{"formula": "Be2NiTi", "sg": "Fm-3m", "xc": "r²SCAN", "density [g/cm³]": 4.99, "energy above competing phases [meV/atom]": 106, "cohesive energy [eV/atom]": 4.52, "states at Fermi level [per eV per atom]": 0.52}